Computed values

| formula | symmetry | case | functional | result |
|---|---|---|---|---|
| Mg2SiSe4 | Pnma | F on Se's site, site 4c at 0.41 0.25 0.26 | hybrid DFT (HSE06) | transition level (+/-) above E_v 2.07 eV; transition level (+/-) below E_c 0.99 eV |
| cubic TiFeRuSi (titanium iron ruthenium silicide) | F-43m, #216 | In(Si) | hybrid DFT (HSE06) | acceptor level (0/-) above E_v 0.00 eV; acceptor level (0/-) below E_c 1.37 eV |
| hexagonal Y3CuGeSe7 | P6_3, #173 | Mg(Cu) | hybrid DFT (HSE06) | donor level (+/0) above E_v 2.04 eV; donor level (+/0) below E_c 0.02 eV |
| wurtzite AlN | P6_3mc, #186 | Hf(Al)–Hf(Al) | DFT (r2SCAN) | double donor level (2+/+) above E_v 3.02 eV; donor level (+/0) above E_v 3.85 eV; acceptor level (0/-) above E_v 4.48 eV; double acceptor level (-/2-) above E_v 5.06 eV |
| tetragonal AgCuHgSiSe4 | I-4, #82 | V(Ag) | hybrid DFT (HSE06) | acceptor level (0/-) above E_v 0.04 eV; acceptor level (0/-) below E_c 0.81 eV |
| zinc-blende ZnS | F-43m | Al on Zn's site next to a vacancy of S | hybrid DFT (HSE06) | transition level (3+/+) above E_v 0.97 eV; transition level (3+/+) below E_c 2.40 eV; transition level (+/-) above E_v 2.52 eV; transition level (+/-) below E_c 0.85 eV |
| zinc-blende CdS | - | V(S) | DD-RSH-CAM | transition level (2+/0) above E_v 1.82 eV; transition level (2+/0) below E_c 0.86 eV |
| orthorhombic GeO | Pca2_1, #29 | Ni(Ge) | hybrid DFT (HSE06) | acceptor level (0/-) above E_v 1.44 eV; acceptor level (0/-) below E_c 1.27 eV; double acceptor level (-/2-) above E_v 1.96 eV; double acceptor level (-/2-) below E_c 0.75 eV |